First-principles data

Cd3Pt6CoNi2 (C2/m, No. 12) / HSE06 (remark: doubtful) / formation energy per atom: -0.36 eV per atom
K2PuZrTe4 (P2/m, No. 10) / r2SCAN+rVV10 / electronic DOS at the Fermi energy: 0.47 per eV per atom
AgAlSiSe4 (I-4, No. 82) / HSE06 / calculated E_g (direct): 3.42 eV / calculated band gap including spin-orbit coupling: 3.13 eV
LiCdIn2Br5 (Cmc21) / r2SCAN+rVV10 / EFG V_zz (Li): 0.082 ×10²¹ V/m² / η of the EFG at Li: 0.37 / size of the Li NMR quadrupolar coupling C_Q: 0.079 MHz / max. NQR freq. (Li): 0.040 MHz / EFG V_zz (Cd): 2.05 ×10²¹ V/m² / η of the EFG at Cd: 0.13
R-3m B(10-11) on P-3m1 CaMg2As2(0001) / r2SCAN+rVV10 with HSE06 band edges / valence band lineup (B measured from CaMg2As2): 0.37 eV / conduction band lineup (B measured from CaMg2As2): 0.58 eV
ThPdSi (P63mc, No. 186) / r²SCAN / formation energy per atom: -0.99 eV per atom
RbNiBr3 (P63/mmc, No. 194), (21-30) slab, half a layer of Ni termination above 2 Br, from the bulk band edges / HSE06 / E_vac − E_VBM: 6.88 eV
Ca6PtSb2 (P-62m) / r2SCAN+rVV10 / mean Bader charge on calcium atoms: 1.30 e / mean Bader charge on platinum atoms: -3.36 e / mean Bader charge on antimony atoms: -2.23 e
Rb2LiVI6 (C2/m) / r2SCAN+U+rVV10 / E_above_hull: 36 meV per atom / density ρ: 4.47 g/cc / formation energy per atom including spin-orbit coupling: -1.155 eV per atom
ScMo (P4/nmm, No. 129) / r²SCAN / r2SCAN electron-phonon resistivity at 300 K in the lowest-resistivity direction, including any SOC correction: 14.94 micro-ohm cm
Mn2Fe3Zn (P4/mmm, No. 123) / r²SCAN / interband ε_2 at 0.5 eV: 90 / interband ε_2 at 0.75 eV: 54 / interband ε_2 at 1 eV: 53 / interband ε_2 at 1.25 eV: 41 / interband ε_2 at 1.5 eV: 32 / interband ε_2 at 2 eV: 23
Mg2PdCu3 (R-3m) / vdW-DF2 / calculated E_g: 0.00 eV